{"formula": "In₂Co₂La₂C", "sg": "C2/m", "xc": "DFT-r2SCAN", "total magnetic moment [μB per formula unit]": 0.00}
{"formula": "IrSc₂", "sg": "Fddd", "xc": "DFT-PBE", "net moment per formula unit [μB]": 0.00}
{"formula": "KCaF3", "sg": "R3c", "xc": "PBE0", "magnetic moment [μB/formula unit]": 0.00}
{"formula": "InZn₃Ag₃", "sg": "I4mm", "xc": "DFT-r2SCAN", "net magnetic moment [μB/formula unit]": 0.00}
{"formula": "Ga₆P₇H₃", "sg": "P1", "xc": "DFT-r2SCAN", "total magnetic moment [μB/formula unit]": 0.00}
{"formula": "alpha-Zn₂BaP₂", "xc": "DFT-HSE06", "total spin moment per formula unit [μB]": 0.00}
{"formula": "TiPdO₄", "sg": "Cmmm", "xc": "HSEsol", "magnetic moment [μB/formula unit]": 0.00}
{"formula": "Al₂ZnCa₄Si₃Te₂", "sg": "P6₃/mmc", "xc": "DFT-HSE06", "magnetic moment per formula unit [μB]": 0.00}
{"formula": "LiGeSbO₄", "sg": "P2₁", "xc": "r²SCAN+U", "net moment [μB/formula unit]": 0.00}
{"formula": "Zn11PdTe8Se4", "sg": "P1", "xc": "r²SCAN+rVV10", "magnetic moment [μB/formula unit]": 0.00}
{"formula": "Ba3SiO3", "sg": "P42/mcm", "xc": "DFT-r2SCAN", "magnetic moment per formula unit [μB]": 0.00}
{"formula": "PtNi", "sg": "Pmma", "xc": "DFT-r2SCAN", "net magnetic moment per f.u. [μB]": 1.4}
{"formula": "La₂Pb₆Ca₇Ge₆Si₃O₃₄", "sg": "P6̄", "xc": "DFT-r2SCAN", "total magnetic moment [μB per formula unit]": 0.00}
{"formula": "MgNiTi2O6", "sg": "R3", "xc": "r²SCAN+U", "magnetic moment [μB per formula unit]": 0.00}
{"formula": "ULi₃O₄", "sg": "I4/mmm", "xc": "DFT-HSE06", "remark": "other calculations of this phase find no net moment", "net magnetic moment [μB/formula unit]": 1.00}
{"formula": "VMoS₂Se₂", "sg": "P3m1", "xc": "PBE+D3(BJ)", "remark": "another spin order may be lower", "total magnetic moment [μB per formula unit]": 0.78}
{"formula": "Ti2AgC", "sg": "P63/mmc", "xc": "DFT-r2SCAN", "magnetic moment [μB/formula unit]": 0.55}
{"formula": "CoH", "sg": "Fm-3m", "xc": "DFT-r2SCAN", "remark": "other calculations of this phase find no net moment", "magnetic moment [μB per formula unit]": 1.44}
{"formula": "Cu₂RhSc", "sg": "P4", "xc": "DFT-r2SCAN", "net magnetic moment [μB per formula unit]": 0.00}
{"formula": "ZrCuKS₃", "sg": "Cmcm", "xc": "DFT-r2SCAN", "net magnetic moment per f.u. [μB]": 0.00}
{"formula": "hexagonal AlPdY", "xc": "DFT-r2SCAN", "magnetic moment [μB per formula unit]": 0.00}
{"formula": "Y₂O₂S", "sg": "Amm2", "xc": "DFT-r2SCAN", "net moment per formula unit [μB]": 0.00}
{"formula": "L10 PdZn", "sg": "P4/mmm", "xc": "DFT-r2SCAN", "magnetic moment per formula unit [μB]": 0.00}
{"formula": "In₂MnNiO₆", "sg": "R3", "xc": "r²SCAN+U", "total magnetic moment [μB per formula unit]": 5.0}
{"formula": "GaRbS₂", "sg": "C2/c", "xc": "r²SCAN+rVV10", "net moment per formula unit [μB]": 0.00}
{"formula": "Nb₂BaO₆", "sg": "Pbam", "xc": "r²SCANh", "magnetic moment [μB/formula unit]": 0.00}
{"formula": "Mn₂Y₂O₃Se₂", "sg": "I4/mmm", "xc": "DFT-r2SCAN", "total magnetic moment per formula unit [μB]": 0.00}
{"formula": "GaFe₄Mn", "sg": "P1̄", "xc": "DFT-r2SCAN", "total magnetic moment [μB per formula unit]": 13.88}
{"formula": "VMgF₄", "sg": "Cmmm", "xc": "r²SCAN+U", "net magnetic moment [μB per formula unit]": 0.00}
{"formula": "Cu₄Zr₃Si₄", "sg": "Immm", "xc": "DFT-r2SCAN", "total magnetic moment [μB/formula unit]": 0.00}
{"formula": "Si3B4", "sg": "Pm", "xc": "DFT-r2SCAN", "net magnetic moment [μB per formula unit]": 0.00}
{"formula": "AlTiIr₂", "sg": "I4/mmm", "xc": "DFT-r2SCAN", "remark": "the magnetic order is undecided", "net magnetic moment per f.u. [μB]": 0.79}